DFT results

crystal	symmetry	functional	remark	total magnetic moment per atom [μB per atom]
Mn10Tb3Na23O36	P1	r2SCAN+U	4f moments left out; the magnetic order is undecided	0.00
Ag2Cs4Te3	C2/c	DFT-r2SCAN	-	0.00
Mn2Ca3Tl4S7	P-3m1	DFT-r2SCAN	-	0.00
Ge5Te4Br2	Cm	optB86b-vdW	-	0.00
MnLu2S4	Fd-3m	DFT-PBE	-	0.00
FeTlF4	I41/a	DFT-PBE	-	0.00
Mg2Ru5Sn2Sb	C2/m	DFT-r2SCAN	-	0.00
AuGaP4	C2221	DFT-r2SCAN	-	0.00
NiSrO2	Cmcm	DFT-r2SCAN	-	0.00
AuLu	Cmcm	DFT-r2SCAN	-	0.00
WPdBa2O6	Fm-3m	r2SCAN+U	-	0.00
W2BaCs2O8	R-3m	DFT-r2SCAN	-	0.00
PbGe2O6	P-31m	r2SCANh	-	0.00
LuAs2P3	P21/m	DFT-r2SCAN	-	0.00
CoTc3Ti2Ge2	P-4m2	DFT-r2SCAN	-	0.00
Ca2InH2	I4/mmm	DFT-PBEsol	-	0.09
RuP3	Im-3	DFT-r2SCAN	-	0.00
CuCe2Si3	P6/mmm	DFT-r2SCAN	the magnetic order is undecided	0.34
SnRb3P3S8	Cmcm	DFT-r2SCAN	-	0.00
Cu8Na2Se5	I4/mmm	DFT-HSE06	-	0.00
NiTbSi	Pnma	DFT-PBE	4f moments left out	0.00
Sn7Pd3Sb2	P-3m1	DFT-PBE	-	0.00
VS2Br2	C2/m	r2SCAN+rVV10	-	0.00
AlGaCu2Se4	I-4	DFT-r2SCAN	-	0.00
PtYN	F-43m	r2SCAN+D4	-	0.00
InCo2Sc2	P4/mbm	DFT-r2SCAN	the magnetic order is undecided	0.37
Mn2CsP2	I4/mmm	DFT-r2SCAN	-	0.00
Fe2Mn2Bi4O11	P1	DFT-r2SCAN	-	0.00
Zn2Rb2O3	Pbam	DFT-r2SCAN	-	0.00
rubidium hydroxide (RbOH)	P21/m	r2SCAN+rVV10	-	0.00
ThLa3Sb2	P-4m2	DFT-r2SCAN	-	0.21
BaTl3Ge	I4mm	DFT-PBEsol	-	0.00